Calculated properties

r2SCAN + spin-orbit coupling gives hole carriers in ZnRh₂O₄ spinel (remark: The undoped crystal's own electrons and holes change the coefficient by 10 μV/K or more up to 10¹⁸ per cm³ at 900 K, and the second set's often at heavier doping and lower temperature too. Those values hang on the gap, and on giving electrons and holes the same relaxation time. r2SCAN usually makes a gap too narrow. HSE06 gives these bands a gap of 2.92 eV) a maximum PF/τ at 300 K of 28 ×10¹⁰ W/(m K² s), a maximum PF/τ at 600 K of 35 ×10¹⁰ W/(m K² s) and a maximum PF/τ at 900 K of 31 ×10¹⁰ W/(m K² s).
r²SCAN gives the (102) MgIn₂SiP₄ surface in #121 a VBM depth below vacuum of 5.54 eV.
GGA-PBEsol predicts that Ba4AuGa in P4/mmm (remark: without LO-TO splitting) has an ω_max(Γ) of 113 cm⁻¹.
r2SCAN+rVV10 gives UH₄C₈O₆ in #2 a K_0 of 27 GPa.